Calculated properties

crystal; theory; remark; vibrational entropy at 300 K [k_B per atom]; zero-point energy [meV/atom]
amorphous Ge6Se74Te20; r2SCAN+rVV10; a learned potential made the glass; 5.46; 23.0
amorphous Al2O3-La2O3-SrO (18.2 mol% SrO and 10.9 mol% La2O3, balance Al2O3); r2SCAN+rVV10; a learned potential made the glass; 1.96; 82.5
amorphous ZnO-WO3-Ga2O3 (18.3 mol% WO3 and 7.5 mol% Ga2O3, balance ZnO); r2SCAN+rVV10; a learned potential made the glass; 2.74; 64.3
amorphous Si74N26 at 2.586 g/cm³; r2SCAN+rVV10; a learned potential made the glass; 1.91; 80.3
amorphous Hf0.88Ba0.12OxNy (N/(N+O) = 0.41); r2SCAN+rVV10; a learned potential made the glass; 2.66; 64.8
amorphous C51H31Si18 at 1.798 g/cm³; r2SCAN+rVV10; a learned potential made the glass; 0.968; 180
amorphous Fe84B11Co5; r²SCAN; a learned potential made the glass; 3.26; 43.3
amorphous Al2O3-SiO2-MgO (35 mol% SiO2 and 25.2 mol% MgO, balance Al2O3); r2SCAN+rVV10; a learned potential made the glass; 1.66; 92.3